First-principles data

CaY2InO [P4/mmm, No. 123] was studied in r2SCAN, where its conventional cell volume (Z = 1) equals 109.8 Å³.
WMo2S2Se4 [Cm, No. 8] was studied in rev-vdW-DF2, where its conventional cell volume equals 354.9 Å³ and its number of formula units Z equals 2.
TaNb3Ni4Si4 [Pm, No. 6] was studied in SevenNet-l3i5 (machine-learned potential), where its conventional cell volume (12 atoms) equals 163.5 Å³.
Sn3C [Imm2, No. 44] was studied in HSE06, where its conventional cell volume (Z = 4) equals 415.1 Å³ and its volume per atom equals 25.94 Å³.
Within SevenNet-0 (machine-learned potential), Sr3Zn4Si2 [C2/m, No. 12] is found to have a conventional cell volume of 449.6 Å³ and a number of atoms in the cell of 18.
Within PBE, cubic perovskite strontium hafnium sulfide is found to have a conventional cell volume of 122.7 Å³ and a number of formula units Z of 1.
elemental ruthenium was studied in r2SCAN, where its conventional cell volume (2 atoms) equals 26.98 Å³.
TaGa [P4/mmm, No. 123] was studied in optB88-vdW, where its conventional cell volume equals 33.40 Å³ and its number of atoms in the cell equals 2.
K2ClBr [R-3m] was studied in MACE-MPA-0+D3(BJ) (machine-learned potential), where its conventional cell volume (hexagonal axes) equals 397.7 Å³ and its number of atoms in the cell equals 12.
ZrNb3C3 [R3m] was studied in r2SCAN+SOC, where its conventional cell volume (hexagonal axes) equals 273.2 Å³ and its number of atoms in the cell equals 21.
Within PET-OMat-S (machine-learned potential), In2Bi [Fm-3m] is found to have a conventional cell volume (Z = 4) of 422.0 Å³ and a volume per atom of 35.17 Å³.
Cs2RbKCd4Sb2As2 [P1, No. 1] was studied in HSE06, where its conventional cell volume equals 804.4 Å³ and its number of formula units Z equals 2.